Simulation summary

Formula, Symmetry, Functional, Result
Na₂AgAuTe₂ (sodium silver gold telluride), "P6̄m2, No. 187", MACE-MPA-0 (machine-learned potential), unit cell volume 165.7 Å³; number of formula units Z 1
TaB2, Pmmn, DFT (r2SCAN), unit cell volume (6 atoms) 62.88 Å³